Simulation summary

CdCuGe2As4 [I-4] by PET-MAD-S 1.6 (machine-learned potential) → unit-cell volume (Z = 2) 370.9 Å³
Ba2FeBe3As4 [P4/nmm] by DFT-r2SCAN → cell volume V (Z = 2) 404.4 Å³
NaBrF2 [P63/mmc] by DFT-PBEsol → volume of the unit cell (8 atoms) 146.3 Å³, volume per atom 18.29 Å³
ordered BeGeP1.5Sb0.5 [C2] by HISS+SOC → unit cell volume 302.2 Å³, number of atoms in the cell 16, volume per atom 18.89 Å³
MnBa2B6O12 [R-3] by r2SCAN+U → cell volume V (hexagonal axes, Z = 3) 742.1 Å³, volume per atom 11.78 Å³
W2AgYO8 [C2/m] by DFT-HSE06 → volume of the conventional unit cell 613.9 Å³, number of formula units Z 4, volume per atom 12.79 Å³
Sc4AsSe4 [I4/m] by DFT-PBEsol → volume of the unit cell 386.5 Å³, number of atoms in the cell 18
C12H4F4I2O2 [P-1] by PET-MAD-S 1.6+D3(BJ) (machine-learned potential) → cell volume (Z = 1) 332.6 Å³, volume per atom 13.86 Å³